First-principles data

Ba2MnReO6 (space group Fm-3m); r²SCAN+U; energy above hull: 0.0 meV/atom; states at Fermi level: 0.33 per eV per atom; unenhanced Sommerfeld coefficient: 7.9 mJ/(mol K²); density: 7.42 g/cm³; formation energy with spin-orbit coupling: -2.593 eV/atom
ScZr4Ti (space group #2); r2SCAN meta-GGA; energy above hull: 82 meV/atom; cohesive energy: 5.18 eV/atom; states at Fermi level: 0.80 per eV per atom; unenhanced Sommerfeld coefficient: 11.28 mJ/(mol K²); density: 5.60 g/cm³
La5Fe2Cu (space group #140); r2SCAN meta-GGA; energy above hull: 142 meV/atom; cohesive energy: 4.01 eV/atom; states at Fermi level: 0.88 per eV per atom; unenhanced Sommerfeld coefficient: 16.56 mJ/(mol K²); density: 6.57 g/cm³
Hf2Ni4ZnAl (space group #164); r2SCAN meta-GGA; energy above hull: 5 meV/atom; cohesive energy: 5.09 eV/atom; states at Fermi level: 0.65 per eV per atom; unenhanced Sommerfeld coefficient: 12.32 mJ/(mol K²); density: 10.06 g/cm³; formation energy with spin-orbit coupling: -0.542 eV/atom
YPd2Au8 (space group C2/m); r2SCAN meta-GGA; energy above hull: 29 meV/atom; cohesive energy: 3.93 eV/atom; states at Fermi level: 0.37 per eV per atom; unenhanced Sommerfeld coefficient: 9.6 mJ/(mol K²); density: 15.94 g/cm³; formation energy with spin-orbit coupling: -0.323 eV/atom
Hf2TiNi4As4 (space group #6); r2SCAN meta-GGA; energy above hull: 0.0 meV/atom; cohesive energy: 5.11 eV/atom; states at Fermi level: 0.15 per eV per atom; unenhanced Sommerfeld coefficient: 4.0 mJ/(mol K²); density: 9.27 g/cm³; formation energy with spin-orbit coupling: -0.787 eV/atom
La5FeAg2 (space group Pbam); r2SCAN meta-GGA; energy above hull: 73 meV/atom; cohesive energy: 3.82 eV/atom; states at Fermi level: 0.82 per eV per atom; unenhanced Sommerfeld coefficient: 15.52 mJ/(mol K²); density: 6.82 g/cm³
Y3Ir7Zn2 (space group #166); r2SCAN meta-GGA; energy above hull: 6 meV/atom; cohesive energy: 6.15 eV/atom; states at Fermi level: 0.64 per eV per atom; unenhanced Sommerfeld coefficient: 18.0 mJ/(mol K²); density: 13.96 g/cm³; formation energy with spin-orbit coupling: -0.728 eV/atom
Y6PtAs2Te3 (space group #12); r²SCAN+rVV10; energy above hull: 39 meV/atom; cohesive energy: 5.46 eV/atom; states at Fermi level: 0.44 per eV per atom; unenhanced Sommerfeld coefficient: 12.5 mJ/(mol K²); density: 6.51 g/cm³; formation energy with spin-orbit coupling: -1.641 eV/atom
YNi4As (space group #65); r2SCAN meta-GGA; energy above hull: 110 meV/atom; cohesive energy: 4.76 eV/atom; states at Fermi level: 0.69 per eV per atom; unenhanced Sommerfeld coefficient: 9.66 mJ/(mol K²); density: 8.05 g/cm³
Sc4AuAl12 (space group #229); r2SCAN meta-GGA; energy above hull: 64 meV/atom; cohesive energy: 4.13 eV/atom; states at Fermi level: 0.34 per eV per atom; unenhanced Sommerfeld coefficient: 13.6 mJ/(mol K²); density: 3.90 g/cm³; formation energy with spin-orbit coupling: -0.453 eV/atom
CaMg3Sn2 (space group C2/m); r2SCAN meta-GGA; energy above hull: 89 meV/atom; cohesive energy: 2.66 eV/atom; states at Fermi level: 0.27 per eV per atom; unenhanced Sommerfeld coefficient: 3.78 mJ/(mol K²); density: 3.71 g/cm³; formation energy with spin-orbit coupling: -0.368 eV/atom